Calculated properties

copper indium tin selenide CuInSnSe₄ [#74] by r2SCAN+rVV10 => quadrupole coupling size (In) 41.1 MHz, highest NQR line (In) 6.85 MHz, field gradient Vzz (Sn) -3.08 ×10²¹ V/m², field gradient's asymmetry (Sn) 0.32
Bi₃Se₄Br [#12] by r2SCAN+rVV10 => rms displacement at 298 K (Bi, a) 0.135 Å, rms displacement at 298 K (Bi, b) 0.117 Å, rms displacement at 298 K (Bi, c) 0.134 Å, rms displacement at 298 K (Se, a) 0.120 Å, rms displacement at 298 K (Se, b) 0.104 Å, rms displacement at 298 K (Se, c) 0.125 Å
defect pyrochlore RbFe₂F₆, absolute temperature 300 K by r2SCAN+U => median free path (heat carriers) 7.1 nm, median speed (heat carriers) 1.9 km/s, median lifetime (heat carriers) 4.7 ps
Mg₃Zn₅S₆Te₂ [#156] by DFT (PBEsol) => elastic constant C13 38.44 GPa, elastic constant C33 105.5 GPa, elastic constant C44 17.98 GPa, Poisson's ratio (Hill average) 0.331, longitudinal speed of sound in a polycrystal 4.841 km/s, transverse speed of sound in a polycrystal 2.432 km/s
lanthanum bismuth sulfide LaBiS₃ [#11] by r2SCAN + SOC (remark: The undoped crystal's own electrons and holes change the coefficient by 10 μV/K or more up to 10¹⁸ per cm³ at 900 K, and the second set's often at heavier doping and lower temperature too. Those values hang on the gap, and on giving electrons and holes the same relaxation time. r2SCAN usually makes a gap too narrow. HSE06 gives these bands a gap of 1.32 eV) => undoped Seebeck coefficient with scattering by density of states (600 K) -754 μV/K, undoped Seebeck coefficient with scattering by density of states (900 K) -472 μV/K
gold aluminum sulfide AuAlS₂ [#72] by rev-vdW-DF2 => volume 21 Å³ per atom
AgCu2F6 [P21/c] by r2SCAN shifted to the HSE06 gap => onset of direct absorption at 1 per μm 2.86 eV, theoretical onset above band gap 0.08 eV, onset of direct absorption at 10 per μm 2.88 eV, direct absorption at 589 nm 0.00 per μm, efficiency of an ideal solar cell 0.5 μm thick by direct absorption 6.0 %
Ba₂USe₂S₂ [#139] by r2SCAN+rVV10 => net moment 0.3 μB per atom